Calculated properties

## Na/c-BN(110) contact
DFT-r2SCAN results
interface energy: 2.82 J/m²

## Fe-Ni-Rh compound Fe2Ni5Rh5 (C2/m, no. 12)
DFT-r2SCAN results
states at the Fermi level per eV per atom of its element (Fe 3d): 0.44
states at the Fermi level per eV per atom of its element (Ni 3d): 0.74
states at the Fermi level per eV per atom of its element (Rh 4d): 0.83

## Ge2TeSe (Pm, no. 6), germanium vacancy, Wyckoff position 1a at (0, 0, 0), chemical potentials most favourable to the defect
r2SCAN+rVV10 with HSE06 band edges results
remark: Its formation energy is below zero at every Fermi level, so either the crystal takes up this defect in bulk, or a competing phase that would limit it isn't listed
formation energy with Fermi level at valence band top (charge 0): -0.84 eV
formation energy with Fermi level at valence band top (charge -1): -0.84 eV
formation energy with Fermi level at valence band top (charge -2): -0.83 eV

## rubidium rhenium fluoride Rb2ReF7 (C2/c, no. 15)
DFT-r2SCAN results
mean Bader basin volume (Rb): 26.1 Å³
mean Bader basin volume (Re): 9.6 Å³
mean Bader basin volume (F): 14.8 Å³